Calculated properties

With BLYP, we obtain for CrMo2Pd6Zn3 [#65] (remark: not the ground state) an electronic DOS in a window of about ±0.4 eV centered on the Fermi energy of 0.594 states/eV per atom, a spin polarization P close to the Fermi level of 27.09 % and a maximum local spin moment of 3.009 μ_B.